| formula | space group | case | experiment | method | harmonic heat capacity at 298 K by a learned potential [J/(mol K)] |
|---|---|---|---|---|---|
| rhombohedral Ag4S7Te | R3 | - | - | a learned potential, harmonic, at constant volume, on a structure that the potential relaxed and DFT didn't | 276 |
| tetragonal AlPt4Zn3 | I4/mmm | - | - | PET-MAD, harmonic, at constant volume, on a structure that the potential relaxed and DFT didn't | 189.6 |
| tetragonal BaFNaTe | P4/nmm | element: Na | - | a learned potential, harmonic, at constant volume, on a structure that the potential relaxed and DFT didn't | 95.2 |
| Ca2SiO4 | P212121 | - | Ca2SiO4 (γ, Pnma): heat capacity 126.8 J/(mol K) (298 K) | a learned potential, harmonic, at constant volume, on a structure that the potential relaxed and DFT didn't | 125.3 |
| rhombohedral GeAs (germanium arsenide) | R3m | - | - | a learned potential, harmonic, at constant volume, on a structure that the potential relaxed and DFT didn't | 46.6 |
| monoclinic CLiSeY | C2/m | - | - | a learned potential, harmonic, at constant volume, on a structure that the potential relaxed and DFT didn't | 82.8 |
| tetragonal Au2CsKS4 | P4/mnc | element: K | - | PET-MAD, harmonic, at constant volume, on a structure that the potential relaxed and DFT didn't | 185.6 |
| tetragonal BPd6Y2 | P4/mmm | - | - | PET-MAD, harmonic, at constant volume, on a structure that the potential relaxed and DFT didn't | 208.8 |